DFT results

[hybrid DFT (HSE06)] InS2Sc (P63/mmc): volume of the unit cell = 180.8 Å³, number of atoms in the cell = 8
[DFT (r2SCAN)] NbW2B3 (Cmcm): volume of the unit cell = 255.8 Å³, number of atoms in the cell = 24
[rVV10] Fe2Ni9Pb (P4/mmm): volume of the unit cell (12 atoms) = 147.2 Å³
[DFT (r2SCAN)] BCsO3Rb2 (Pmmn): volume of the unit cell = 285.7 Å³, number of formula units Z = 2, volume per atom = 20.41 Å³
[DFT (LDA)] monoclinic InSe: volume of the unit cell (8 atoms) = 196.1 Å³
[DFT (r2SCAN)] Ga3Mg5Sr2 (Cmc21): volume of the unit cell (Z = 4) = 982.0 Å³
[DFT (LDA)] Pb3ZrTi2O9 (P4mm): volume of the unit cell = 190.8 Å³, number of atoms in the cell = 15
[r2SCAN+U] O8Ra2Si2V (P4bm): volume of the unit cell = 394.9 Å³, number of formula units Z = 2
[DFT (PBEsol)] Ag3Au3CuIn3 (P3m1): volume of the unit cell (Z = 1) = 193.4 Å³, volume per atom = 19.34 Å³
[DFT (r2SCAN)] Al2Se5 (I4/m): volume of the unit cell = 353.2 Å³, number of atoms in the cell = 14, volume per atom = 25.23 Å³
[DFT (PBEsol)] BIr (Cmcm): volume of the unit cell (8 atoms) = 88.84 Å³
[AM05] CaPd2Zn2 (I4/mmm): volume of the unit cell (10 atoms) = 183.5 Å³
[r2SCAN+D3(BJ)] C5H9Br4Hg2NO2 (P1): volume of the unit cell = 669.2 Å³, number of atoms in the cell = 46
[DFT (PBEsol)] Hf2KN3 (P-3m1): volume of the unit cell = 82.00 Å³, number of atoms in the cell = 6
[DFT (r2SCAN)] BH4LiO4 (Pbca): volume of the unit cell = 608.8 Å³, number of formula units Z = 8
[DFT (r2SCAN)] LuSiB3O8 (P21/c): volume of the unit cell (Z = 4) = 484.1 Å³, volume per atom = 9.310 Å³
[PET-OMAD-S (machine-learned potential)] O4TiW (Cmmm): volume of the unit cell = 128.8 Å³, number of atoms in the cell = 12, volume per atom = 10.73 Å³
[revPBE+D3(BJ)] alpha-Li3Sb: volume of the unit cell = 139.3 Å³, number of formula units Z = 2, volume per atom = 17.41 Å³
[TPSS] infinite-layer CaFeO2 (P4/mmm): volume of the unit cell = 46.81 Å³, number of formula units Z = 1, volume per atom = 11.70 Å³
[SevenNet-0 (machine-learned potential)] AgCu2Ti (F-43m): volume of the unit cell (Z = 4) = 234.5 Å³
[DFT (PBEsol)] CGa4N2O (I-42m): volume of the unit cell (16 atoms) = 188.2 Å³
[DFT (r2SCAN)] Na6P4O10·4H2O (P-1): volume of the unit cell (Z = 1) = 358.4 Å³, volume per atom = 11.20 Å³
[SevenNet-0 (machine-learned potential)] GeSi5N8 (Pm): volume of the unit cell = 153.1 Å³, number of formula units Z = 1
[DFT (PBEsol)] Ag3Sn (Pmmn): volume of the unit cell = 145.1 Å³, number of atoms in the cell = 8
[DFT (PBEsol)] ordered Ga0.8Al0.2Sb (I-4m2): volume of the unit cell (20 atoms) = 573.3 Å³, volume per atom = 28.66 Å³
[GFN1-xTB (tight binding)] W2MoS6 (P3m1) (remark: doubtful: it relaxed to a cell whose proportions differ from the given one's by over 8%): volume of the unit cell (Z = 1) = 153.4 Å³
[PET-OMat-S+D3(BJ) (machine-learned potential)] GaInTe2 (P-6m2): volume of the unit cell = 258.5 Å³, number of formula units Z = 2
[DFT (PBEsol)] BaCaPbSrTe4 (P2/m): volume of the unit cell (8 atoms) = 287.7 Å³
[DFT (r2SCAN)] CoS4Sc5 (I4/m): volume of the unit cell (20 atoms) = 363.2 Å³, volume per atom = 18.16 Å³
[DFT (r2SCAN)] F8LaLi2Pu (I-4): volume of the unit cell = 322.8 Å³, number of atoms in the cell = 24, volume per atom = 13.45 Å³
[DFT (LDA)] cubic perovskite O3SiSr: volume of the unit cell = 47.90 Å³, number of atoms in the cell = 5
[DFT (PBEsol)] AgMnSc2 (P4/mmm): volume of the unit cell = 69.23 Å³, number of formula units Z = 1